## K$_7$AsTe$_2$ [#12]
PBE results
cell volume: 1946 Å³
number of formula units Z: 4
volume per atom: 48.65 Å³

## Cu4SiGeSe6 [Cm]
r2SCAN results
volume of the conventional unit cell: 507.3 Å³
number of formula units Z: 2

## 21R-SiC
r2SCAN results
unit cell volume (hexagonal axes, 42 atoms): 433.6 Å³
volume per atom: 10.32 Å³

## YFeCo4 [F-43m]
r2SCAN results
cell volume: 326.2 Å³
number of atoms in the cell: 24
volume per atom: 13.59 Å³

## CdO [#225]
PBE+D3 results
volume of the unit cell: 108.6 Å³
number of atoms in the cell: 8

## Ba$_2$AgGa [#160]
HSE06 results
volume of the unit cell (hexagonal axes, Z = 3): 510.3 Å³
volume per atom: 42.52 Å³

## Ho$_3$Er$_3$Ta$_4$B$_{20}$ [#65]
r2SCAN+rVV10 results
volume of the conventional unit cell: 623.4 Å³
number of atoms in the cell: 60

## Ba$_2$SrPbTe$_4$ [#10]
vdW-DF-cx results
cell volume V: 308.7 Å³
number of formula units Z: 1

## Mg$_2$SnCdSe$_4$ [#12]
r2SCAN results
cell volume V: 366.3 Å³
number of atoms in the cell: 16

## Y$_2$CoGe$_3$ [#8]
r2SCAN results
unit-cell volume (Z = 2): 229.6 Å³
volume per atom: 19.13 Å³

## Sc$_3$InO [#221]
mBEEF results
conventional cell volume: 88.78 Å³
number of atoms in the cell: 5
volume per atom: 17.76 Å³

## MgAu$_2$O$_4$ [#14]
r2SCAN results
unit cell volume (14 atoms): 182.1 Å³
volume per atom: 13.01 Å³

## PbSi$_4$Ge$_5$ [#160]
LDA results
conventional cell volume (hexagonal axes): 689.1 Å³
number of formula units Z: 3

## Rb$_2$Sr$_2$Te$_3$ [#199]
r2SCAN+rVV10 results
unit cell volume: 1057 Å³
number of formula units Z: 4

## MnFeHfSn$_2$ [#119]
PBEsol results
unit-cell volume: 181.7 Å³
number of atoms in the cell: 10
volume per atom: 18.17 Å³

## V$_2$NbC$_2$ [#15]
r2SCAN+SOC results
unit cell volume: 224.0 Å³
number of atoms in the cell: 20

## In$_4$S$_5$Te [#12]
mBEEF results
volume of the unit cell: 499.0 Å³
number of formula units Z: 2

## Pd$_7$Sn$_4$Pb$_4$ [#6]
PET-MAD-S 1.6 (machine-learned potential) results
unit-cell volume: 319.5 Å³
number of formula units Z: 1
volume per atom: 21.30 Å³

## BaSr$_2$Zr$_3$O$_9$ [#164]
rigid-ion Morse (force field) results
unit-cell volume (Z = 1): 217.7 Å³

## CaNbB$_4$ [#191]
HSE06 results
unit cell volume (6 atoms): 62.15 Å³

## Cs$_2$MgSn [#63]
r2SCAN results
volume of the unit cell (16 atoms): 769.0 Å³

## MnSn$_2$V$_8$WO$_{28}$ [#2]
r2SCAN results
volume of the conventional unit cell: 1290 Å³
number of formula units Z: 2

## Ba$_2$CoB$_2$O$_6$ [#166]
r2SCAN results
cell volume V (hexagonal axes): 409.3 Å³
number of formula units Z: 3
volume per atom: 12.40 Å³

## CaZnAl$_3$ [#107]
r2SCAN results
cell volume V: 197.2 Å³
number of formula units Z: 2
volume per atom: 19.72 Å³

## MgZn$_2$Cd$_2$Te$_5$ [#1]
PET-OMat-S (machine-learned potential) results
cell volume V: 331.1 Å³
number of formula units Z: 1

## Ba$_2$PbTiO$_6$ [#194]
r2SCAN results
conventional cell volume: 587.2 Å³
number of formula units Z: 4
volume per atom: 14.68 Å³

## Ba$_3$Hf$_4$Ta$_4$O$_{21}$ [#63]
r2SCAN results
unit cell volume (Z = 4): 1823 Å³
volume per atom: 14.24 Å³

## CuFeTa2O7 [C2]
PBEsol results
volume of the unit cell (Z = 2): 281.9 Å³

## trigonal LiNbO$_3$
r2SCANh results
cell volume V (hexagonal axes, 30 atoms): 314.7 Å³

## Ru$_2$PtNiAl$_4$ [#99]
MACE-MPA-0 (machine-learned potential) results
volume of the unit cell: 107.5 Å³
number of atoms in the cell: 8
volume per atom: 13.44 Å³

## SrNi$_5$As$_3$ [#63]
r2SCAN results
unit-cell volume (36 atoms): 536.8 Å³
volume per atom: 14.91 Å³

## MnSbO$_4$ [#13]
SevenNet-0 (machine-learned potential) results
volume of the conventional unit cell (12 atoms): 138.4 Å³